Task: estimate the LDA result for orthorhombic Ba2HfTiRh2Sb4 (C222).
Answer: unit cell volume 500.9 Å³, number of formula units Z 2 and volume per atom 25.05 Å³

Q: What does r2SCAN+rVV10 give for monoclinic Cs6Br2Cl3F (C2/m)?
A: The unit cell volume is 974.6 Å³ and the number of formula units Z is 2.

Task: estimate the PET-OMat-S (machine-learned potential) result for hexagonal Hf2TlN (P63/mmc).
Answer: unit cell volume (Z = 2) 137.7 Å³

Q: What does HSE06 give for tetragonal SbSeO (I4/mmm)?
A: The unit cell volume (Z = 4) is 228.4 Å³ and the volume per atom is 19.03 Å³.

Task: estimate the MACE-MPA-0 (machine-learned potential) result for monoclinic FeTi2S4 (C2/m).
Answer: unit cell volume (Z = 2) 221.2 Å³ and volume per atom 15.80 Å³

Q: What does PBEsol give for w-AlN?
A: The unit cell volume (Z = 2) is 41.84 Å³.

Q: What does PET-OMat-S (machine-learned potential) give for monoclinic Sc3Ga2N5 (C2/m)?
A: The unit cell volume is 218.8 Å³ and the number of formula units Z is 2.

Q: What does RPBE give for gamma-Si3N4?
A: The unit cell volume is 479.4 Å³, the number of atoms in the cell is 56 and the volume per atom is 8.561 Å³.

Task: estimate the PBEsol result for trigonal TiTaN (P3m1).
Answer: unit cell volume 37.77 Å³ and number of atoms in the cell 3

Q: What does rev-vdW-DF2 give for cubic Sr2Rh (Fm-3m)?
A: The unit cell volume is 383.0 Å³ and the number of atoms in the cell is 12.

Task: estimate the PBEsol result for orthorhombic K2AgF4 (Cmmm) (remark: doubtful: it relaxed to a cell whose proportions differ from the given one's by over 8%).
Answer: unit cell volume 251.3 Å³ and number of formula units Z 2

Q: What does PBEsol give for tetragonal FePd2Ni3 (P4mm)?
A: The unit cell volume (6 atoms) is 72.37 Å³.

Task: estimate the r2SCAN result for CaRu2Ge2 (I4/mmm).
Answer: unit cell volume (10 atoms) 180.7 Å³

Task: estimate the PBEsol result for Rb3TaO8 (I-42m).
Answer: unit cell volume 397.2 Å³, number of atoms in the cell 24 and volume per atom 16.55 Å³

Q: What does r2SCAN give for plattnerite (PbO2)?
A: The unit cell volume (Z = 2) is 85.10 Å³.

Task: estimate the r2SCAN+rVV10 result for sulvanite Cu3VS4.
Answer: unit cell volume 152.0 Å³ and number of atoms in the cell 8